DFT results

Compound, Space group, Method, Result
LaY2Al3O9, Cm, r²SCAN, cell volume 364.7 Å³; number of atoms in the cell 30
high-temperature La2WO6, -, r²SCAN, conventional cell volume 814.9 Å³; number of formula units Z 6
CuSiSO2, Pmc21, rVV10, volume of the conventional unit cell 148.0 Å³; number of atoms in the cell 10
HfZrH4S4, C2/m, LDA, unit cell volume 345.9 Å³; number of formula units Z 2; volume per atom 17.30 Å³
Ga5Ge, Cmmm, LDA, cell volume V 209.2 Å³; number of formula units Z 2; volume per atom 17.43 Å³
Ga2Al2NP3, R3m, PBEsol, "unit-cell volume (hexagonal axes, 24 atoms) 422.3 Å³"
Y2NbVO8, I-4m2, PBEsol, cell volume 327.8 Å³; number of formula units Z 2
Ta2CoAl3, R-3m, r²SCAN, unit cell volume (hexagonal axes) 261.5 Å³; number of formula units Z 3
Na5Nd4Ge4O16F, I-4, r²SCAN, unit-cell volume 825.6 Å³; number of atoms in the cell 60
BaCuF6, R-3m, r²SCAN, "unit-cell volume (hexagonal axes, 24 atoms) 327.1 Å³"
ScIn2F6, P-1, r²SCAN, volume of the conventional unit cell 140.1 Å³; number of formula units Z 1; volume per atom 15.57 Å³
InAl2SbAs2, I-4m2, PET-OMat-S+D3(BJ) (machine-learned potential), volume of the unit cell 320.1 Å³; number of atoms in the cell 12
InP, P42/mnm, PET-MAD-S 1.6 (machine-learned potential), volume of the conventional unit cell (8 atoms) 216.5 Å³
AcTh3N5, R3m, r²SCAN, "volume of the unit cell (hexagonal axes, Z = 3) 494.6 Å³; volume per atom 18.32 Å³"
Ti2Ru4GaAs, P4/mmm, r²SCAN, unit-cell volume (8 atoms) 110.4 Å³; volume per atom 13.80 Å³
LiMoF4, I41md, r²SCAN, volume of the unit cell 286.8 Å³; number of formula units Z 4
NbPd3, Fmmm, HSEsol, unit-cell volume 235.9 Å³; number of atoms in the cell 16
BaPtZn, P63/mmc, PBEsol, unit cell volume 150.1 Å³; number of atoms in the cell 6
RuSi2, Fm-3m, rVV10, unit-cell volume (12 atoms) 187.9 Å³
B2 CuZn, -, LDA, conventional cell volume 23.82 Å³; number of formula units Z 1; volume per atom 11.91 Å³
Zr3CN, R-3, HSE06, "cell volume V (hexagonal axes, Z = 6) 443.0 Å³"
Ge4As2Te7, R3m, rev-vdW-DF2, "unit cell volume (hexagonal axes, Z = 3) 1079 Å³"
Pb2CdSnS4, R3m, HSE06, "unit cell volume (hexagonal axes, Z = 3) 585.5 Å³"
NaVW2O8, P2/c, PBE+U, unit cell volume (24 atoms) 297.8 Å³